Computed values

- trigonal Mo2WS5Se (space group P3m1, No. 156): PBE+D3(BJ) unit cell volume 158.6 Å³, number of formula units Z 1, volume per atom 17.62 Å³
- monoclinic Sb2Te3 (space group C2/m, No. 12): MACE-MPA-0+D3(BJ) (machine-learned potential) unit cell volume (10 atoms) 315.2 Å³
- triclinic C13H12Cl3N3Zn (space group P-1, No. 2): r²SCAN+rVV10 unit cell volume (64 atoms) 705.9 Å³
- trigonal CdZnSeTe (space group P3m1, No. 156): Stillinger-Weber (force field) unit cell volume (4 atoms) 112.3 Å³